DFT results

MnAsO4·H2O (space group C2/c, #15) was studied in r2SCAN+U, where its spin-spiral energy gain over the lowest collinear state equals 0.3 meV per magnetic atom, its spin-spiral wavelength λ equals 18 Å, its angular deviation δθ from collinearity for the nearest twisted spin pair in the magnetic spiral equals 11 ° and its magnitude of the spin-spiral wave vector q equals 204 ° per nm.